YGeSb [Cmcm] by r2SCAN meta-GGA (remark: metallic, and in good metals electrons carry most of the heat) -> ratio of bulk to shear moduli (K/G) 1.55, speed of longitudinal sound waves 4.58 km s⁻¹, transverse speed of sound 2.69 km s⁻¹, average acoustic velocity 2.99 km s⁻¹, Debye temperature 307 K, theoretical minimum κL 0.66 W/m·K
In2SeS [Cm], +1% uniaxial strain along [010] by HSE06+D3(BJ) -> calculated min. direct gap 2.094 eV
monoclinic Zr2(PO4)2(SeO4) [Cc, monoclinic] by r2SCAN meta-GGA -> conduction-band effective mass along the bc-plane normal 0.77 m_e, electron m* (∥ c) 5.4 m_e, me*[010] 5.8 m_e
Y6MoO12 [R-3] by GGA-PBEsol -> volume 13.2 Å3/atom